Q: What does r²SCAN give for FeB2 (space group P63/mmc)?
A: The N_3d(EF) of Fe in states/(eV·Fe atom) is 0.64 and the N_2p(EF) of B in states/(eV·B atom) is 0.082.

Q: What does r²SCAN give for Os4EuB4 (space group P42/n)?
A: The N_5d(EF) of Eu in states/(eV·Eu atom) is 0.32, the N_4f(EF) of Eu in states/(eV·Eu atom) is 1.04, the N_5d(EF) of Os in states/(eV·Os atom) is 0.89 and the N_2p(EF) of B in states/(eV·B atom) is 0.13.

Task: estimate the r²SCAN result for Co4Ba3Si16 (space group I4/mmm).
Answer: N_5d(EF) of Ba in states/(eV·Ba atom) 0.33, N_3d(EF) of Co in states/(eV·Co atom) 0.73 and N_3p(EF) of Si in states/(eV·Si atom) 0.43

Task: estimate the r²SCAN result for In2ZrY (space group Cmmm).
Answer: N_4d(EF) of Y in states/(eV·Y atom) 0.57, N_4d(EF) of Zr in states/(eV·Zr atom) 1.12, N_5s(EF) of In in states/(eV·In atom) 0.038 and N_5p(EF) of In in states/(eV·In atom) 0.23

Task: estimate the r²SCAN result for GaZnAuAg (space group F-43m).
Answer: N_4d(EF) of Ag in states/(eV·Ag atom) 0.034, N_5d(EF) of Au in states/(eV·Au atom) 0.054, N_3d(EF) of Zn in states/(eV·Zn atom) 0.004, N_4s(EF) of Ga in states/(eV·Ga atom) 0.090 and N_4p(EF) of Ga in states/(eV·Ga atom) 0.30

Q: What does r²SCAN give for La3Ni2PtSn3 (space group P-62m)?
A: The N_5d(EF) of La in states/(eV·La atom) is 0.32, the N_4f(EF) of La in states/(eV·La atom) is 0.027, the N_3d(EF) of Ni in states/(eV·Ni atom) is 0.20, the N_5d(EF) of Pt in states/(eV·Pt atom) is 0.087, the N_5s(EF) of Sn in states/(eV·Sn atom) is 0.017 and the N_5p(EF) of Sn in states/(eV·Sn atom) is 0.12.

Q: What does r²SCAN+rVV10 give for TiTeS (space group P3m1)?
A: The N_3d(EF) of Ti in states/(eV·Ti atom) is 0.77, the N_5s(EF) of Te in states/(eV·Te atom) is 0.004, the N_5p(EF) of Te in states/(eV·Te atom) is 0.057 and the N_3p(EF) of S in states/(eV·S atom) is 0.11.

Task: estimate the r²SCAN result for Al3PdLa2 (space group R-3m).
Answer: N_5d(EF) of La in states/(eV·La atom) 0.70, N_4f(EF) of La in states/(eV·La atom) 0.089, N_4d(EF) of Pd in states/(eV·Pd atom) 0.24 and N_3p(EF) of Al in states/(eV·Al atom) 0.28

Q: What does r²SCAN give for Nb12MoAl3 (space group Pmmm)?
A: The N_4d(EF) of Nb in states/(eV·Nb atom) is 1.03, the N_4d(EF) of Mo in states/(eV·Mo atom) is 0.47 and the N_3p(EF) of Al in states/(eV·Al atom) is 0.28.

Task: estimate the r²SCAN result for Ni2Sc5As (space group I4/mcm).
Answer: N_3d(EF) of Sc in states/(eV·Sc atom) 0.59, N_3d(EF) of Ni in states/(eV·Ni atom) 0.18, N_4s(EF) of As in states/(eV·As atom) 0.011 and N_4p(EF) of As in states/(eV·As atom) 0.053

Q: What does r²SCAN give for Pd3Sr (space group R-3m)?
A: The N_4d(EF) of Sr in states/(eV·Sr atom) is 0.14 and the N_4d(EF) of Pd in states/(eV·Pd atom) is 0.97.

Task: estimate the r²SCAN result for USi3 (space group Pm-3m).
Answer: N_6d(EF) of U in states/(eV·U atom) 0.12, N_5f(EF) of U in states/(eV·U atom) 1.17 and N_3p(EF) of Si in states/(eV·Si atom) 0.13

Q: What does r²SCAN give for ordered Ta1.5Nb0.5Os (space group Cmmm)?
A: The N_5d(EF) of Ta in states/(eV·Ta atom) is 0.25, the N_4d(EF) of Nb in states/(eV·Nb atom) is 0.36 and the N_5d(EF) of Os in states/(eV·Os atom) is 0.17.

Q: What does r²SCAN give for V4Ta2Si3C3 (space group C2/c)?
A: The N_5d(EF) of Ta in states/(eV·Ta atom) is 0.46, the N_3d(EF) of V in states/(eV·V atom) is 1.10, the N_3p(EF) of Si in states/(eV·Si atom) is 0.19 and the N_2p(EF) of C in states/(eV·C atom) is 0.075.

Task: estimate the r²SCAN result for Cr3Al8 (space group C2/m).
Answer: N_3d(EF) of Cr in states/(eV·Cr atom) 0.68 and N_3p(EF) of Al in states/(eV·Al atom) 0.17

Q: What does r²SCAN give for Au3K2 (space group Immm)?
A: The N_5d(EF) of Au in states/(eV·Au atom) is 0.042.